Y₅Zr₃N₈ [No. 166], (011̄2) slab / the study of adsorption in HSE06+D4 (starting from r2SCAN's structures) (remark: on one of two sides that nearly tie) / E_ads(O) from HSE06+D4 -0.44 eV